Simulation summary

cubic Ga3BAs4 (space group P-43m, #215) / PBE+D4 / energy of mixing from GaAs and BAs in the F-43m structure 109.6 meV/atom